Calculated properties

compound	space group	case	theory	remark	(4+/0) thermodynamic transition level above the valence band edge [eV]	(4+/0) thermodynamic transition level below the conduction band edge [eV]
Li4TaNb3O12	R3	Ta on Nb's site, site 3a at 0 0 0.11	r2SCAN with HSE06 band edges	further charges may be stable	0.86	4.18